r2SCAN with spin–orbit coupling run on Bi1 Mg2 O6 P1 (Pnma, #62) finished: valence-band spin splitting Δ_v = 0.00 meV, valence-band spin-splitting constant = 0.00 eV Å, spin-splitting energy ΔE (CB) = 0.00 meV, linear spin-splitting coefficient of the conduction band = 0.00 eV Å